## VRh3Pt12 [P4/mmm]
DFT (r2SCAN) results
V-projected spin moment magnitude from a calculation with spin-orbit coupling: 1.44 Bohr magnetons
Rh-projected spin moment magnitude from a calculation with spin-orbit coupling: 0.29 Bohr magnetons
Pt-projected spin moment magnitude from a calculation with spin-orbit coupling: 0.13 Bohr magnetons
total spin mag. moment incl. SO coupling: 0.77 μB per formula unit

## Y$_{2}$In$_{2}$AlN$_{5}$ [R-3m, no. 166], +4.5% shear, axes [0001] and [11-20]
DFT-PBEsol results
calculated minimum direct energy gap: 1.598 eV

## cubic Cs$_{2}$AgFeCl$_{6}$
r2SCAN+U+rVV10 results
electron occupation of the 3p subshell per chlorine atom: 5.6
DOS-weighted average of E − E$_{VBM}$ over occupied Cl 3p states: -2.49 eV

## TiRhCuZn [I-4m2]
DFT (r2SCAN) results
bulk resistivity times mean free path along the axis where the product is largest: 64.8 ×10⁻¹⁶ Ω m²

## Cu$_{13}$O$_{7}$ [P-1, no. 2]
r2SCAN+U+rVV10 results
crystal density: 6.23 g/cm3
ΔE vs. competing phases: 30 meV/atom

## BaPdPtBi$_{2}$ [P2$_{1}$/m, no. 11]
r2SCAN+rVV10 results
E$_{form}$: -0.69 eV/atom

## Ti$_{2}$NiAl$_{3}$ [R-3m, no. 166]
DFT (r2SCAN) results
lowest optical-branch frequency at the BZ center (negative for an imaginary mode): 124.6 cm-1

## HfRuIrGa [F-43m, no. 216]
GW (G₀W₀@HSE06) results
Z(VBM): 0.78
spectral weight of the quasiparticle peak at the CBM: 0.74

## MgZrIr$_{4}$Zn$_{2}$ [P4/mmm, no. 123]
DFT (r2SCAN) results
V$_{zz}$(Mg): 0.14 ×10²¹ V/m²
Mg-site field-gradient asymmetry parameter: 0.00
Mg NQCC (absolute value): 0.690 MHz
highest zero-field quadrupole resonance frequency of the Mg nuclei: 0.207 MHz
V$_{zz}$(Zr): -0.21 ×10²¹ V/m²
Zr-site field-gradient asymmetry parameter: 0.00

## CdGeP$_{2}$ chalcopyrite(101), terminated by half a plane of P, with Cd beneath
DFT (r2SCAN) results
surface relaxation Δz of the outer P atoms (relative to the slab center, outward positive): -0.38 angstrom

## RbLiS [P-6m2]
hybrid DFT (HSE06) results
remark: doubtful: it includes the strain energy of another functional's geometry
E$_{form}$: -1.22 eV/atom

## Ba3ZnO4 [R-3c], neutral Zn interstitial, 32-atom cell, from the pure elements
DFT-PBEsol results
formation energy: 2.65 eV

## EuCu$_{11}$SiO$_{4}$(PO$_{4}$)$_{3}$ [Cm, no. 8]
DFT (r2SCAN) results
crystal density: 5.18 g/cm3
ΔE vs. competing phases: 167 meV/atom
cohesive energy E$_{c}$: 4.74 eV/atom

## MoSi2N4 on GaS
r2SCAN+rVV10 with HSE06 band edges results
remark: this method failed a lab check: barrier for holes
hole barrier from GaS into MoSi$_{2}$N$_{4}$: -0.842 eV

## CuAu-ordered InAlAs2 [P-4m2], holes
r2SCAN + spin-orbit coupling results
thermopower at 300 K for a doping level of 1e+18 cm⁻³: 380 uV/K
thermopower at 300 K for a doping level of 1e+19 cm⁻³: 218 uV/K
thermopower at 300 K for a doping level of 1e+20 cm⁻³: 113 uV/K
thermopower at 300 K for a doping level of 1e+21 cm⁻³: 42 uV/K

## PbZn$_{2}$SnSe$_{4}$ [Pmmm, no. 47]
DFT (r2SCAN) results
density of states within about 0.2 eV of the Fermi energy: 0.194 states/eV per atom

## C14H8Cl4K2O5 [C2/c]
r2SCAN+rVV10 results
E$_{form}$: -0.54 eV/atom

## Pt3Rh [Pm-3m]
hybrid DFT (HSE06) results
mean atomic volume: 14.7 Å³ per atom

## RbAgMoO4 [P21/m]
DFT (r2SCAN) results
V$_{zz}$(Rb): -3.49 ×10²¹ V/m²
Rb-site field-gradient asymmetry parameter: 0.79
Rb NQCC (absolute value): 11.3 MHz
highest zero-field quadrupole resonance frequency of the Rb nuclei: 6.19 MHz
V$_{zz}$(Ag): 8.71 ×10²¹ V/m²
Ag-site field-gradient asymmetry parameter: 0.98

## KAcCuO$_{3}$ [C2/m, no. 12]
DFT (r2SCAN) results
electron effective mass m*: 1.70 m_e

## ordered Ca$_{3}$In$_{0.5}$Ga$_{0.5}$O [Fm-3m, no. 225], under 2 GPa pressure
DFT-PBEsol results
lowest optical-branch frequency at the BZ center (negative for an imaginary mode): 38.44 cm-1

## Tl$_{4}$Ce$_{3}$MnSe$_{8}$ [R-3m, no. 166]
r2SCAN+rVV10 results
electron occupation of the 3d subshell per manganese atom: 5.3
normalized first moment of the occupied Mn 3d projected density of states about E$_{F}$: -3.18 eV
electron occupation of the 4p subshell per selenium atom: 4.6
normalized first moment of the occupied Se 4p projected density of states about E$_{F}$: -2.37 eV

## Ba2OI2 [Ibam], holes
HSE06 + spin-orbit coupling results
peak thermoelectric power factor per relaxation time at 300 K for a thermopower magnitude of 100 μV/K or more: 5.0 ×10¹⁰ W/(m K² s)

## Nb$_{3}$Be$_{2}$B$_{2}$ [Immm, no. 71]
DFT-PBEsol results
B$_{0}$: 226 GPa